crystal; symmetry; case; functional; result
Cu3Ga2; No. 164; -; PET-MAD-S 1.6 (machine-learned potential); "G_VRH 38.43 GPa; aggregate Young's modulus Y (VRH) 103.4 GPa; C11 157.5 GPa; C12 101.2 GPa; C13 55.67 GPa; C33 267.1 GPa"
CdHg4SeTe4; Imm2; -; r2SCAN; "G_VRH 13.92 GPa; aggregate Young's modulus Y (VRH) 37.57 GPa; Hill-averaged Poisson ratio 0.350; vL (polycrystal) 2.871 km/s; polycrystalline shear wave velocity 1.379 km/s; Debye characteristic temperature from elastic data 142.3 K"
MnRh5; No. 65; -; MACE-MPA-0 (machine-learned potential); "G_VRH 125.6 GPa; aggregate Young's modulus Y (VRH) 320.0 GPa; Hill-averaged Poisson ratio 0.274; vL (polycrystal) 5.997 km/s; polycrystalline shear wave velocity 3.347 km/s; Debye characteristic temperature from elastic data 459.7 K"
KAgBr2; No. 123; 1 + 1 superlattice; PET-OMat-S+D3(BJ) (machine-learned potential); "G_VRH 9.94 GPa; aggregate Young's modulus Y (VRH) 26.40 GPa; Hill-averaged Poisson ratio 0.329; vL (polycrystal) 2.959 km/s; polycrystalline shear wave velocity 1.496 km/s; Debye characteristic temperature from elastic data 163.1 K"
Mo4Nb; No. 87; -; PET-OMat-S (machine-learned potential); "G_VRH 96.39 GPa; aggregate Young's modulus Y (VRH) 254.2 GPa; C11 373.9 GPa; C12 179.8 GPa; C13 146.4 GPa; C33 410.2 GPa"
Pb4SnS4Se; No. 166; -; PET-MAD-S 1.6 (machine-learned potential); "G_VRH 26.49 GPa; aggregate Young's modulus Y (VRH) 68.31 GPa; C11 87.96 GPa; C12 31.04 GPa; C13 43.03 GPa; C33 75.99 GPa"
Ga3AlAs2Sb2; No. 156; -; PBEsol; "G_VRH 33.70 GPa; aggregate Young's modulus Y (VRH) 85.03 GPa; C11 108.0 GPa; C12 40.61 GPa; C13 27.41 GPa; C33 128.5 GPa"
IrNiSi4; No. 166; -; SevenNet-l3i5 (machine-learned potential); "G_VRH 14.69 GPa; aggregate Young's modulus Y (VRH) 42.59 GPa; C11 155.4 GPa; C12 113.9 GPa; C13 144.4 GPa; C33 212.5 GPa"